## CuZn3Te3Br (R3m)
r2SCAN+rVV10 results
ρ_calc: 5.53 g/cm^3
cohesive energy of the solid: 2.73 eV atom⁻¹

## iron chromium sulfide (Fd-3m, cubic), S_i^0, periodic cell with 28 atoms
DFT-r2SCAN results
remark: doubtful: the result may owe much to the strain of another method's geometry
total spin moment per cell: 9.899 Bohr magnetons

## La3Mn2As2F7 (P4mm, tetragonal)
r2SCAN+U results
net magnetic moment μ: 0.00 μB/atom

## Ni6GeTe2 (I4mm, tetragonal)
DFT-r2SCAN results
remark: the magnetic order is undecided
net magnetic moment μ: 0.03 μB/atom

## TmMg3 (P63/mmc)
DFT-r2SCAN results
volume per atom: 24.3 Å3/atom

## CsMgAs (P4/nmm, tetragonal)
DFT-PBE results
volume per atom: 32.4 Å3/atom

## Rb4ZnO3 (P-1, triclinic)
DFT-PBE results
ρ_calc: 3.89 g/cm^3
cohesive energy of the solid: 2.87 eV atom⁻¹

## nickel beryllide (Pm-3m, cubic)
DFT-PBE results
G-modulus: 52 GPa
Young modulus: 141 GPa
experimental value: Young's modulus = 186 GPa (B2)

## AgZn2InTe4 (I-4, tetragonal)
r2SCAN+rVV10 results
calculated band gap E_g: 0.89 eV

## matlockite-type lanthanum oxychloride(100) surface, 8.1 Å slab
DFT-PBE results
calculated direct band gap: 4.564 eV

## Pb2CrS2Br2 (I4/mmm, tetragonal)
DFT-HSE06 results
calculated E_g (direct): 1.61 eV

## HfTaNb2N4 (P4mm, tetragonal)
r2SCAN+SOC results
electronic DOS in a window of about ±0.2 eV centered on the Fermi energy: 0.389 states/eV per atom